Simulation summary

WC predicts that the (100) surface of HfPd2Si2 (hafnium palladium silicide) (space group I4/mmm) (slab thickness = 7.8 Å) has a D(E) averaged from about 0.2 eV below to about 0.2 eV above E_F of 0.626 states/eV per atom.

OFR2 gives VMo5 (space group Cmmm) a D(E) averaged from about 0.2 eV below to about 0.2 eV above E_F of 0.534 states/eV per atom.

r2SCAN+rVV10 predicts that Nb1 S1 Se3 W1 (space group P3m1) (external pressure of 8 GPa) has a D(E) averaged from about 0.2 eV below to about 0.2 eV above E_F of 0.438 states/eV per atom.

HISS predicts that Co2ZnGe2 (cobalt zinc germanide) (space group P-3m1) (lattice parameters set to Co2SiGe2 values) has a D(E) averaged from about 0.2 eV below to about 0.2 eV above E_F of 0.328 states/eV per atom.

PBEsol+SOC predicts that CaAl2Ge2 (space group P-3m1) has a D(E) averaged from about 0.2 eV below to about 0.2 eV above E_F of 0.121 states/eV per atom.

HSE gives Sc3Au2Zn intermetallic (space group P4/mmm) a D(E) averaged from about 0.2 eV below to about 0.2 eV above E_F of 0.521 states/eV per atom, a Hill shear modulus of 47.14 GPa, an isotropic Young's modulus in the Voigt–Reuss–Hill (VRH) scheme of 121.9 GPa, a second-order elastic constant C11 of 143.1 GPa, a second-order elastic constant C12 of 78.57 GPa and a second-order elastic constant C13 of 78.79 GPa.

GGA-PBEsol gives Pt2Ni3Al5 intermetallic (space group C2/m) ((001) in-plane biaxial strain of +3%) a D(E) averaged from about 0.2 eV below to about 0.2 eV above E_F of 0.393 states/eV per atom, an E_strain of 21.45 meV atom⁻¹ and an average of the two in-plane principal stresses (tension taken as positive) of 8.537 GPa.

HSEsol predicts that a (110)-oriented C1 Mo2 N3 Nb2 surface (space group P2/m) (slab thickness = 7.6 Å) has a D(E) averaged from about 0.2 eV below to about 0.2 eV above E_F of 0.339 states/eV per atom.

vdW-DF3-opt2 gives Ge1 Ni3 Pd2 Si3 (space group Amm2) a D(E) averaged from about 0.2 eV below to about 0.2 eV above E_F of 0.340 states/eV per atom.

DFT-LDA gives Heusler MnCo2Si (space group Fm-3m) a D(E) averaged from about 0.2 eV below to about 0.2 eV above E_F of 0.370 states/eV per atom, a mean Fermi velocity ⟨v_F⟩ of 4.395 10⁵ m/s, a spin polarization near E_F of 56.42 % and a maximum spin magnetic moment on a single atom of 2.850 μB. When it is measured, the ordered moment is 3.6 μB (L21, for Mn).

rMS-RPBEl predicts that a (010) film of TaWMo2 (about 9 Å thick (on the ordered crystal's own axes), with Ru for the outermost Mo) has a D(E) averaged from about 0.2 eV below to about 0.2 eV above E_F of 0.923 states/eV per atom.

BEEF-vdW gives WAl3 (space group Pmm2) a D(E) averaged from about 0.2 eV below to about 0.2 eV above E_F of 0.348 states/eV per atom and a mean Fermi velocity ⟨v_F⟩ of 5.162 10⁵ m/s.

HSE12s gives In5Al intermetallic (space group C2/m) (remark: doubtful: it relaxed to a cell whose proportions differ from the given one's by over 8%) a D(E) averaged from about 0.2 eV below to about 0.2 eV above E_F of 0.383 states/eV per atom.

HSE predicts that NiAg5In4 intermetallic (space group C2/m) has a D(E) averaged from about 0.2 eV below to about 0.2 eV above E_F of 0.353 states/eV per atom.

GGA-PBEsol predicts that TaW2MoP4 (tantalum tungsten molybdenum phosphide) (space group Amm2) has a D(E) averaged from about 0.2 eV below to about 0.2 eV above E_F of 0.377 states/eV per atom, a Hill shear modulus of 144.5 GPa, an isotropic Young's modulus in the Voigt–Reuss–Hill (VRH) scheme of 361.6 GPa, a Poisson's ratio (Voigt–Reuss–Hill average) of 0.251, a longitudinal sound velocity v_l (polycrystalline) of 6.288 km/s and an aggregate shear-wave velocity V_S of 3.625 km/s.

HSE12 predicts that the (100) surface of La2Ni2Sn (space group P4/mbm) (11.2 Å film) has a D(E) averaged from about 0.2 eV below to about 0.2 eV above E_F of 0.394 states/eV per atom.

TPSS predicts that LaScGe2 (lanthanum scandium germanide) (space group Amm2) has a D(E) averaged from about 0.2 eV below to about 0.2 eV above E_F of 0.745 states/eV per atom and a mean Fermi velocity ⟨v_F⟩ of 3.016 10⁵ m/s.

DFT-LDA predicts that HfRu2Si2 (hafnium ruthenium silicide) (space group I4/mmm) (lattice parameters set to HfNi2Si2 values) has a D(E) averaged from about 0.2 eV below to about 0.2 eV above E_F of 0.627 states/eV per atom.

HSE predicts that CaIrMnSi2 (calcium iridium manganese silicide) (space group I-4m2) has a D(E) averaged from about 0.2 eV below to about 0.2 eV above E_F of 0.340 states/eV per atom, a spin polarization near E_F of 16.80 %, a Hill shear modulus of 70.03 GPa, an isotropic Young's modulus in the Voigt–Reuss–Hill (VRH) scheme of 167.2 GPa, a second-order elastic constant C11 of 149.6 GPa and a second-order elastic constant C12 of 30.21 GPa.

GGA-PBEsol predicts that Cr3N (chromium nitride) (space group P6322) ((0001) in-plane biaxial strain of -3%) has a D(E) averaged from about 0.2 eV below to about 0.2 eV above E_F of 0.899 states/eV per atom, an E_strain of 29.56 meV atom⁻¹ and an average of the two in-plane principal stresses (tension taken as positive) of -16.71 GPa.

HSE gives a (11-20)-oriented C2 Ge1 In1 Sc4 surface (space group P-6m2) (slab thickness = 6.6 Å) a D(E) averaged from about 0.2 eV below to about 0.2 eV above E_F of 0.235 states/eV per atom.

HSE predicts that BaAuZnIn intermetallic (space group R3m) has a D(E) averaged from about 0.2 eV below to about 0.2 eV above E_F of 0.693 states/eV per atom and a mean Fermi velocity ⟨v_F⟩ of 4.179 10⁵ m/s.

GGA-PBEsol gives CuSn2Sb (copper tin antimonide) (space group R-3m) (lattice parameters set to AuSn2Sb values) a D(E) averaged from about 0.2 eV below to about 0.2 eV above E_F of 0.524 states/eV per atom, a mean Fermi velocity ⟨v_F⟩ of 8.689 10⁵ m/s, a direction-averaged Drude plasma frequency of 7.743 eV, an intraband plasma energy for polarisation parallel to the c axis of 8.625 eV, a (ρλ)_avg over directions of 8.957 10⁻¹⁶ Ω m² and a basal-plane resistivity scaling figure of merit (ρ_0λ) of 9.732 10⁻¹⁶ Ω m².

DFT-LDA gives CuAgIrBr6 (space group R3) (-2.4% biaxial strain in the (0001) plane) a D(E) averaged from about 0.2 eV below to about 0.2 eV above E_F of 1.009 states/eV per atom.